DFT results

When Ag4Au8Si (Pmm2) is calculated with r²SCAN, the ⟨q_Bader⟩(Ag) is 0.26 e, the ⟨q_Bader⟩(Au) is -0.28 e and the ⟨q_Bader⟩(Si) is 1.20 e.

When Hf₃Ni₇ (P1̄) is calculated with r²SCAN, the ⟨q_Bader⟩(Hf) is 1.59 e and the ⟨q_Bader⟩(Ni) is -0.68 e.

We ran r²SCAN on Al₆Am₄O₁₂Te (I4̄3m) and found that its ⟨q_Bader⟩(Al) is 2.57 e, its ⟨q_Bader⟩(Am) is 1.54 e, its ⟨q_Bader⟩(O) is -1.68 e and its ⟨q_Bader⟩(Te) is -1.36 e.

When Be₂Cl₆HgTl₂ (P1̄) is calculated with r2SCAN+rVV10, the ⟨q_Bader⟩(Tl) is 0.77 e, the ⟨q_Bader⟩(Hg) is 0.05 e, the ⟨q_Bader⟩(Be) is 1.72 e and the ⟨q_Bader⟩(Cl) is -0.84 e.

We ran r²SCAN on CuCrTiS4 (Ima2) and found that its ⟨q_Bader⟩(Cu) is 0.62 e, its ⟨q_Bader⟩(Cr) is 1.40 e, its ⟨q_Bader⟩(Ti) is 1.86 e and its ⟨q_Bader⟩(S) is -0.97 e.

When AmClO (P4/nmm) is calculated with r²SCAN, the ⟨q_Bader⟩(Am) is 2.06 e, the ⟨q_Bader⟩(O) is -1.29 e and the ⟨q_Bader⟩(Cl) is -0.77 e.

When C24H38Cu4I6N4O4 (P-1) is calculated with r2SCAN+rVV10, the ⟨q_Bader⟩(N) is -1.19 e, the ⟨q_Bader⟩(H) is 0.09 e, the ⟨q_Bader⟩(Cu) is 0.40 e, the ⟨q_Bader⟩(C) is 0.30 e, the ⟨q_Bader⟩(O) is -1.13 e and the ⟨q_Bader⟩(I) is -0.51 e.

When CrH₇Mg₃ (Cmcm) is calculated with r²SCAN, the ⟨q_Bader⟩(Mg) is 1.65 e, the ⟨q_Bader⟩(Cr) is 0.36 e and the ⟨q_Bader⟩(H) is -0.76 e.